crystal; space group; method; remark; result
NbO24P6V3; No. 1; HSE06 hybrid DFT; -; calculated smallest direct gap 2.08 eV
CoIrRh; No. 44; r2SCAN meta-GGA; -; "avg. Bader charge (Co) 0.43 e; avg. Bader charge (Rh) -0.09 e; avg. Bader charge (Ir) -0.34 e"
CuIr2Ni2; No. 2; r2SCAN meta-GGA; -; "electron occupation of the 3d subshell per nickel atom 8.8; Ni 3d-band center vs. E_F (occupied states) -1.98 eV; electron occupation of the 5d subshell per iridium atom 7.9; Ir 5d-band center vs. E_F (occupied states) -3.89 eV; electron occupation of the 3d subshell per copper atom 9.7; Cu 3d-band center vs. E_F (occupied states) -3.03 eV"
cubic CdS(100)/chalcopyrite CuAlTe2(001) heterointerface, fit 3; -; HSE06 hybrid DFT; not checked against measurements; "valence band offset E_v(CdS) − E_v(CuAlTe2) -1.69 eV; conduction band offset E_c(CdS) − E_c(CuAlTe2) -1.69 eV"